Computed values

* Mg2AgGaSe3S (Cm): r2SCAN meta-GGA cell volume 393.6 Å³, number of atoms in the cell 16
* orthorhombic La$_3$Co$_4$Si$_2$B$_2$Br (No. 38): DFT (PBEsol) volume of the conventional unit cell 411.4 Å³, number of formula units Z 2, volume per atom 17.14 Å³
* rhombohedral Ga$_5$N$_4$Sb (No. 160): GFN1-xTB (tight binding) conventional cell volume (hexagonal axes) 447.0 Å³, number of formula units Z 3
* Tl2Cr3Te6 (C2/m): r2SCAN+rVV10 unit-cell volume 646.4 Å³, number of atoms in the cell 22, volume per atom 29.38 Å³
* GeSi3 (P3m1): r2SCAN meta-GGA cell volume V 82.72 Å³, number of formula units Z 1, volume per atom 20.68 Å³
* trigonal As$_2$Te (No. 164): r2SCAN+D4 cell volume V 225.8 Å³, number of atoms in the cell 9, volume per atom 25.09 Å³
* trigonal ordered Sn$_{0.25}$Si$_{0.75}$C (No. 156): DFT (PBEsol) unit cell volume 93.36 Å³, number of atoms in the cell 8
* Na13Li7As (P4/mmm): r2SCAN meta-GGA unit cell volume 629.6 Å³, number of formula units Z 1